Calculated properties

We ran hybrid DFT (HSE06) on orthorhombic GaInPAs (space group Pmm2) and found that its volume of the unit cell is 96.63 Å³ and its number of formula units Z is 1.

When monoclinic LiTiTa3N5 (space group C2/m) is calculated with DFT (r2SCAN), the volume of the unit cell is 808.0 Å³ and the number of atoms in the cell is 80.

When orthorhombic CsKAc2Cl8 (space group Imma) is calculated with hybrid DFT (HSE06), the volume of the unit cell (48 atoms) is 1597 Å³.

We ran SevenNet-0 (machine-learned potential) on NaLuRhSb (space group Imm2) and found that its volume of the unit cell (Z = 2) is 156.9 Å³ and its volume per atom is 19.62 Å³.

We ran DFT (r2SCAN) on Al2TeSe2 (space group Cc) and found that its volume of the unit cell (Z = 4) is 550.8 Å³ and its volume per atom is 27.54 Å³.

We ran DFT-PBEsol on monoclinic In2BiSbTe4 (space group P2/m) and found that its volume of the unit cell (Z = 1) is 251.8 Å³ and its volume per atom is 31.47 Å³.

When rhombohedral Pt3Au (space group R-3m) is calculated with DFT (r2SCAN), the volume of the unit cell (hexagonal axes, 48 atoms) is 758.4 Å³.

When orthorhombic BeHg3Se2Te2 (space group Cmm2) is calculated with DFT (r2SCAN), the volume of the unit cell (Z = 2) is 462.4 Å³ and the volume per atom is 28.90 Å³.

We ran MACE-MPA-0 (machine-learned potential) on hexagonal Ti3Co3Ge2Si (space group P-6) and found that its volume of the unit cell (Z = 1) is 121.9 Å³.

We ran PET-OMat-S+D3(BJ) (machine-learned potential) on wurtzite cadmium(II) oxide (space group P63mc) and found that its volume of the unit cell (Z = 2) is 66.77 Å³.

When cubic PtTlPb (space group F-43m) is calculated with r2SCAN+rVV10, the volume of the unit cell (Z = 4) is 294.8 Å³.

We ran DFT (r2SCAN) on HfMnCu4 (space group F-43m) and found that its volume of the unit cell is 327.4 Å³ and its number of atoms in the cell is 24.

When CSi2 (space group P3m1) is calculated with PET-OMat-S (machine-learned potential), the volume of the unit cell is 77.33 Å³ and the number of atoms in the cell is 6.

We ran DFT-PBEsol on monoclinic CoNiSi2 (space group P21) and found that its volume of the unit cell (8 atoms) is 86.29 Å³.

When triclinic Mg3Sn2P4Te (space group P1) is calculated with DFT (r2SCAN), the volume of the unit cell is 265.3 Å³ and the number of formula units Z is 1.

We ran DFT (r2SCAN) on PrAsTe (space group Pnma) and found that its volume of the unit cell (Z = 4) is 335.6 Å³.

When tetragonal Hf3MoC4 (space group I4/mmm) is calculated with PET-OMAD-S (machine-learned potential), the volume of the unit cell (16 atoms) is 186.1 Å³.

When WTiO4 (space group Cmmm) is calculated with DFT (LDA), the volume of the unit cell is 126.1 Å³ and the number of formula units Z is 2.

When cubic tantalum mononitride (space group Pm-3m) is calculated with hybrid DFT (HSE06), the volume of the unit cell (Z = 3) is 75.13 Å³.

When Ag4SiGeSe6 (space group Cm) is calculated with SevenNet-l3i5 (machine-learned potential), the volume of the unit cell (24 atoms) is 628.2 Å³.

We ran hybrid DFT (HSE06) on orthorhombic Cs2MgSi (space group Cmcm) and found that its volume of the unit cell (Z = 4) is 680.7 Å³ and its volume per atom is 42.54 Å³.

We ran DFT (LDA) on tetragonal ZnSn4SeTe4 (space group I4mm) and found that its volume of the unit cell is 558.8 Å³ and its number of atoms in the cell is 20.

We ran DFT-PBEsol on Ti2Co2Cu2PbAl (space group P-4m2) and found that its volume of the unit cell is 109.0 Å³ and its number of formula units Z is 1.

When cubic ZrCo2In (space group Fm-3m) is calculated with DFT (r2SCAN), the volume of the unit cell (Z = 4) is 244.8 Å³.